DFT results

tetragonal YAu2Ge2 (space group P4/nmm) by r2SCAN meta-GGA → cell volume V 199.9 Å³, number of atoms in the cell 10, volume per atom 19.99 Å³
orthorhombic Ba2OI2 (space group Ibam) by MACE-MPA-0+D3(BJ) (machine-learned potential) → cell volume V 709.8 Å³, number of atoms in the cell 20
TiPtSi (space group F-43m) by DFT-LDA → cell volume V (Z = 4) 195.3 Å³
cubic La2CoTiO6 (space group Fm-3m) by DFT (PBEsol) → cell volume V 454.7 Å³, number of formula units Z 4
Mn3SnGe2 (space group P6/mmm) by r2SCAN meta-GGA → cell volume V 97.00 Å³, number of formula units Z 1
hexagonal ZnTi4N3 (space group P63/mmc) by r2SCAN meta-GGA → cell volume V 179.5 Å³, number of atoms in the cell 16
triclinic Cu3InO3 (space group P-1) by r2SCAN meta-GGA → cell volume V (Z = 6) 562.0 Å³
orthorhombic Cs2TaOBr3Cl2 (space group Fmm2) by DFT (PBEsol) → cell volume V (Z = 4) 1146 Å³
TlCaBr3 (space group Pnma) by r2SCAN meta-GGA → cell volume V (Z = 4) 672.4 Å³, volume per atom 33.62 Å³
monoclinic SrAu3Sn2 (space group C2/m) by r2SCAN meta-GGA → cell volume V 555.6 Å³, number of formula units Z 4
monoclinic GeH2Br2 (space group P21) by r²SCAN+D4 → cell volume V 224.6 Å³, number of formula units Z 2
rhombohedral AlSn2TaO6 (space group R3) by HSE06 hybrid DFT → cell volume V (hexagonal axes) 519.3 Å³, number of formula units Z 3
CdI2-type TiTe2 by r2SCAN meta-GGA → cell volume V 88.68 Å³, number of atoms in the cell 3, volume per atom 29.56 Å³
cubic Cd3ZnSe4 (space group P-43m) by DFT-LDA → cell volume V 207.9 Å³, number of atoms in the cell 8
rhombohedral Cd7STe6 (space group R3m) by Stillinger-Weber (force field) → cell volume V (hexagonal axes, 42 atoms) 1367 Å³
AuNi3Sn3 (space group Cm) by r2SCAN meta-GGA → cell volume V (Z = 2) 241.4 Å³
orthorhombic La2Pd3Au4 (space group Fmmm) by DFT (PBEsol) → cell volume V 694.6 Å³, number of atoms in the cell 36
Li2ZnBr4 (space group Pnma) by r²SCAN+rVV10 → cell volume V (Z = 4) 747.6 Å³
monoclinic PaNiAg4 (space group C2) by r2SCAN meta-GGA → cell volume V (144 atoms) 2526 Å³
γ-H2CdO2 by DFT (PBEsol) → cell volume V 196.3 Å³, number of atoms in the cell 20
tetragonal TiNbC2 (space group P4/mmm) by DFT-LDA → cell volume V 41.52 Å³, number of formula units Z 1, volume per atom 10.38 Å³
tetragonal La2InO2 (space group I4/mmm) by r²SCAN+rVV10 → cell volume V 233.9 Å³, number of atoms in the cell 10, volume per atom 23.39 Å³
monoclinic CuMnInO4 (space group P2/m) by r²SCAN+U → cell volume V 163.0 Å³, number of atoms in the cell 14, volume per atom 11.64 Å³
monoclinic Hg2Ge2N3As (space group C2) by DFT (PBEsol) → cell volume V (16 atoms) 254.7 Å³
MoPt5 (space group Cm) by DFT-LDA → cell volume V (12 atoms) 176.8 Å³
trigonal VMoN2 (space group P-3m1) by SevenNet-l3i5 (machine-learned potential) → cell volume V (4 atoms) 37.93 Å³
Ge2SeS (space group Pm) by r²SCAN+rVV10 → cell volume V 89.48 Å³, number of formula units Z 1, volume per atom 22.37 Å³
AuAg3 (space group P63/mmc) by PET-OMAD-S (machine-learned potential) → cell volume V 133.5 Å³, number of atoms in the cell 8
monoclinic C12H14N8S2 (space group C2/c) by r²SCAN+rVV10 → cell volume V 1426 Å³, number of atoms in the cell 144
tetragonal In2GeO (space group I-42d) by HISS → cell volume V 339.9 Å³, number of atoms in the cell 16
rhombohedral Nb2B (space group R-3m) by PET-OMAD-S (machine-learned potential) → cell volume V (hexagonal axes) 250.7 Å³, number of formula units Z 6
tetragonal Sr2NbSnO6 (space group P4/mmm) by PET-OMat-S (machine-learned potential) → cell volume V 139.5 Å³, number of formula units Z 1, volume per atom 13.95 Å³